Calculations on MnCo5Ga4 in R-3m with DFT-r2SCAN (remark: the magnetic order is undecided) yield a total magnetic moment per formula unit of 0.00 μB.

Calculations on Sr11In3Ga4 in Fm-3m with DFT-r2SCAN yield a total magnetic moment per formula unit of 0.00 μB.

With DFT-r2SCAN, we obtain for Pt5AlSi in P4/mmm a total magnetic moment per formula unit of 0.00 μB.

Calculations on Cu5Si2S in C2/m with DFT-r2SCAN yield a total magnetic moment per formula unit of 0.00 μB.

With r²SCAN+U, we obtain for SrVF5 in C2/c a total magnetic moment per formula unit of 0.00 μB.

Calculations on MnSn7Nb8O28 in C2 with r²SCANh (remark: the magnetic order is undecided) yield a total magnetic moment per formula unit of 5.00 μB.

With DFT-r2SCAN, we obtain for CsMnCrF6 in Imma (remark: other calculations of this phase find no net moment) a total magnetic moment per formula unit of 8.00 μB.

With optB88-vdW, we obtain for Sr2ZrRuO6 in I4/m (remark: another spin order may be lower) a total magnetic moment per formula unit of 2.00 μB.

Calculations on Co2Al2SiGe in Imma with DFT (LDA) yield a total magnetic moment per formula unit of 0.00 μB.

Calculations on KFeOSe in Ima2 with DFT-r2SCAN yield a total magnetic moment per formula unit of 0.00 μB.

Calculations on Mg6O6S in P2 with r²SCAN+rVV10 yield a total magnetic moment per formula unit of 0.00 μB.

With r²SCAN+U, we obtain for grattarolaite (Fe3O3(PO4)) a total magnetic moment per formula unit of 0.00 μB.

Calculations on Cs2TlSbCl6 in Fm-3m with DFT-HSE06 yield a total magnetic moment per formula unit of 0.00 μB.

Calculations on Na2Ti6O13 in C2/m with r²SCAN+rVV10 yield a total magnetic moment per formula unit of 0.00 μB.

With r²SCAN+U+rVV10, we obtain for FeGaCl3 in P-1 a total magnetic moment per formula unit of 0.00 μB.

Calculations on In3Se4 in C2/m with r²SCAN+rVV10 yield a total magnetic moment per formula unit of 0.00 μB.

Calculations on FeAg9Zn2 in P4/mmm with DFT-r2SCAN (remark: another spin order may be lower) yield a total magnetic moment per formula unit of 3.09 μB.

Calculations on Pt4Si7 in P63/mmc with DFT-r2SCAN yield a total magnetic moment per formula unit of 0.00 μB.

With DFT-r2SCAN, we obtain for Zr3Pt4 in R-3 a total magnetic moment per formula unit of 0.00 μB.

Calculations on NaCaUBr6 in P-31c with r²SCAN+U yield a total magnetic moment per formula unit of 3.00 μB.

With DFT-r2SCAN, we obtain for TlZrTe2 in P3m1 a total magnetic moment per formula unit of 0.00 μB.

With DFT-r2SCAN, we obtain for SrMnN3 in Cmcm a total magnetic moment per formula unit of 0.00 μB.

With r²SCAN+U, we obtain for CaLaMnCrO6 in Pc a total magnetic moment per formula unit of 0.00 μB.

Calculations on NbO(AsO4) in Pnma with DFT-r2SCAN yield a total magnetic moment per formula unit of 0.00 μB.